| Formula | Symmetry | Theory | Result |
|---|---|---|---|
| Ag2Zn2Al3 | P21/c | DFT-r2SCAN | states at the Fermi level per eV per atom of its element (Ag 4d) 0.051; states at the Fermi level per eV per atom of its element (Zn 3d) 0.009; states at the Fermi level per eV per atom of its element (Al 3p) 0.29 |
| NTiV2 | P4/nmm, No. 129 | DFT-r2SCAN | states at the Fermi level per eV per atom of its element (Ti 3d) 0.57; states at the Fermi level per eV per atom of its element (V 3d) 0.79; states at the Fermi level per eV per atom of its element (N 2p) 0.067 |